Calculated properties

Within DFT-r2SCAN, Al₄P₃As in Amm2 is found to have a unit cell volume of 336.8 Å³ and a number of formula units Z of 2.

PdY₂Te in R3̄m was studied in SevenNet-0 (machine-learned potential), where its unit cell volume (hexagonal axes) equals 337.7 Å³ and its number of formula units Z equals 3.

Within PET-MAD-S 1.6+D3(BJ) (machine-learned potential), Zn₂Hg₃BeTe₆ in Cm is found to have a unit cell volume (Z = 2) of 726.7 Å³ and a volume per atom of 30.28 Å³.

Co₂B in P6₃/mmc was studied in DFT (LDA) (remark: doubtful), where its unit cell volume (Z = 2) equals 50.58 Å³.

Within PET-OMat-S (machine-learned potential), Mn₂RuBi₃O₉ in C2/m is found to have a unit cell volume of 391.8 Å³, a number of atoms in the cell of 30 and a volume per atom of 13.06 Å³.

Within EAM (force field), W₃Ta in Pm3̄n is found to have a unit cell volume (Z = 2) of 133.6 Å³.

Within DFT-PBE, TaLuO₄ in P4̄m2 is found to have a unit cell volume (6 atoms) of 68.99 Å³ and a volume per atom of 11.50 Å³.

SnNi₂La₅ in I4/mcm was studied in DFT-PBEsol, where its unit cell volume (32 atoms) equals 857.3 Å³ and its volume per atom equals 26.79 Å³.

Within r²SCAN+U, HfCrRbF₇ in Amm2 is found to have a unit cell volume (Z = 4) of 598.4 Å³.

Within DFT-r2SCAN, CaMg2Ir in Cmcm is found to have a unit cell volume of 352.3 Å³ and a number of atoms in the cell of 16.

Within r²SCAN+D4, CaB6 in Pm-3m is found to have a unit cell volume of 70.21 Å³ and a number of atoms in the cell of 7.

Within MACE-MPA-0 (machine-learned potential), Cs2Mg2Cl3I3 in Pm is found to have a unit cell volume of 376.8 Å³ and a number of atoms in the cell of 10.

Within DFT-r2SCAN, ZnWTeO6 in I222 is found to have a unit cell volume (36 atoms) of 532.8 Å³.

Sr₃Ge₂O₇ in P1̄ was studied in r²SCAN+rVV10, where its unit cell volume (Z = 2) equals 418.8 Å³.

LuLa₃Se₆ in Pnnm was studied in r²SCAN+D3, where its unit cell volume (40 atoms) equals 1078 Å³.

B₄SbAs₃ in P4̄3m was studied in DFT-PBEsol, where its unit cell volume (8 atoms) equals 117.4 Å³.

Within GAM, CuLaCaSSe₂ in Cmcm is found to have a unit cell volume of 610.5 Å³ and a number of formula units Z of 4.

In₃PAsN in Imm2 was studied in optB88-vdW, where its unit cell volume equals 287.2 Å³, its number of formula units Z equals 2 and its volume per atom equals 23.93 Å³.

Within DFT (LDA), Ge₃As₄ in P4̄3m is found to have a unit cell volume (Z = 1) of 155.0 Å³ and a volume per atom of 22.14 Å³.

Cu₄NiZr in F4̄3m was studied in AM05, where its unit cell volume (Z = 4) equals 306.9 Å³ and its volume per atom equals 12.79 Å³.

AsSb in P63/mmc was studied in r²SCAN+rVV10, where its unit cell volume (Z = 2) equals 98.49 Å³.

PbLi₂GeS₄ in I4̄2m was studied in DFT-HSE06, where its unit cell volume equals 333.6 Å³ and its number of formula units Z equals 2.

CuLi₂Cl₃ in I4/mmm was studied in DFT-r2SCAN, where its unit cell volume equals 197.6 Å³ and its number of atoms in the cell equals 12.

Within r²SCAN+D4, SiTeS in Pnnn is found to have a unit cell volume (Z = 8) of 726.0 Å³.